Calculated properties

| compound | symmetry | system | lab value | method | result |
|---|---|---|---|---|---|
| half-Heusler YPdBi | F-43m | - | - | r²SCAN+rVV10 | density 9.09 g/cm3; formation energy ΔE_cp relative to the most competing phases -134 meV per atom; atomization energy per atom 4.82 eV atom⁻¹ |
| AuNi3Si6 | R-3m | - | - | r2SCAN | density 6.59 g/cm3; formation energy ΔE_cp relative to the most competing phases -9 meV per atom; atomization energy per atom 4.88 eV atom⁻¹; density of states at the Fermi level 0.15 per eV per atom |
| Hg2Se3TeW2 | P3m1 | ISPIN = 1 | - | r²SCAN+rVV10 | density 10.13 g/cm3; atomization energy per atom 3.94 eV atom⁻¹ |
| As4Cd2Sr3 | C2/m | - | - | r2SCAN | density 5.41 g/cm3; formation energy ΔE_cp relative to the most competing phases 15 meV per atom; atomization energy per atom 3.11 eV atom⁻¹; density of states at the Fermi level 0.09 per eV per atom |
| SrPdSi3 | I4mm | - | - | r2SCAN | density 4.97 g/cm3; atomization energy per atom 4.51 eV atom⁻¹; density of states at the Fermi level 0.314 per eV per atom |
| LuScTe4Zn | Imma | - | - | r²SCAN+rVV10 | density 6.18 g/cm3; formation energy ΔE_cp relative to the most competing phases 27 meV per atom; atomization energy per atom 4.12 eV atom⁻¹ |
| AgLi5Nb4O8 | R-3m | - | - | r2SCAN | density 5.74 g/cm3; formation energy ΔE_cp relative to the most competing phases 27 meV per atom; atomization energy per atom 5.61 eV atom⁻¹; density of states at the Fermi level 0.04 per eV per atom |
| A15 GaNb3 | Pm-3n | - | - | r2SCAN | density 8.42 g/cm3; formation energy ΔE_cp relative to the most competing phases 44 meV per atom; density of states at the Fermi level 1.51 per eV per atom |
| GeSb3Zr5 | P63/mcm | - | - | r2SCAN | density 7.78 g/cm3; atomization energy per atom 5.33 eV atom⁻¹; density of states at the Fermi level 0.49 per eV per atom |
| CeZnSi | P63/mmc | - | - | r2SCAN | density 6.00 g/cm3; atomization energy per atom 4.04 eV atom⁻¹; density of states at the Fermi level 0.90 per eV per atom |
| O4PRb3 | P213 | - | - | r2SCAN | density 3.90 g/cm3; formation energy ΔE_cp relative to the most competing phases 18 meV per atom; atomization energy per atom 4.46 eV atom⁻¹ |
| AlF6MgNa | I-4 | - | - | r2SCAN | density 3.02 g/cm3; formation energy ΔE_cp relative to the most competing phases 12 meV per atom; atomization energy per atom 4.97 eV atom⁻¹ |
| CI2La2 | R-3m | - | - | rev-vdW-DF2 | density 5.80 g/cm3 |
| Mn3CoGe | P213 | - | - | r2SCAN | density 7.45 g/cm3; atomization energy per atom 3.80 eV atom⁻¹; density of states at the Fermi level 0.50 per eV per atom |
| B6Mn2Re | Cmcm | - | - | PBE | density 8.07 g/cm3; formation energy ΔE_cp relative to the most competing phases 29 meV per atom; atomization energy per atom 6.27 eV atom⁻¹; density of states at the Fermi level 0.25 per eV per atom |
| Cd2CoO4 | Imma | - | - | r²SCAN+U | density 6.69 g/cm3; formation energy ΔE_cp relative to the most competing phases 133 meV per atom |
| Al6Er4Pt7 | Im-3m | - | - | PBE | density 11.98 g/cm3; formation energy ΔE_cp relative to the most competing phases 5 meV per atom; density of states at the Fermi level 0.43 per eV per atom |
| LiHfAs2 | R-3m | no spin | - | r2SCAN | density 6.86 g/cm3; atomization energy per atom 4.22 eV atom⁻¹; density of states at the Fermi level 0.44 per eV per atom |
| Ag2BeGeTe4 | I-4 | - | - | r²SCAN+rVV10 | density 5.94 g/cm3; formation energy ΔE_cp relative to the most competing phases 1 meV per atom; atomization energy per atom 3.20 eV atom⁻¹ |
| MoNiO5P | C2/c | - | - | r2SCAN | density 4.81 g/cm3; formation energy ΔE_cp relative to the most competing phases 82 meV per atom; atomization energy per atom 5.39 eV atom⁻¹ |
| As4ClCsO6 | P6/mmm | - | - | r²SCAN+rVV10 | density 4.16 g/cm3; formation energy ΔE_cp relative to the most competing phases -21 meV per atom; atomization energy per atom 4.11 eV atom⁻¹ |
| FeGe3Mn4 | P-31m | - | - | PBE | density 7.57 g/cm3; formation energy ΔE_cp relative to the most competing phases 27 meV per atom; atomization energy per atom 4.05 eV atom⁻¹; density of states at the Fermi level 0.62 per eV per atom |
| AlO4Ta | P21/c | - | AlO4Ta (alumotantite, Pbcn): density 7.47 g/cm³ | r2SCAN | density 7.27 g/cm3; formation energy ΔE_cp relative to the most competing phases 64 meV per atom; atomization energy per atom 6.96 eV atom⁻¹ |
| HO2Tl | R3m | - | - | r²SCAN+rVV10 | density 8.01 g/cm3; formation energy ΔE_cp relative to the most competing phases 45 meV per atom; atomization energy per atom 3.46 eV atom⁻¹ |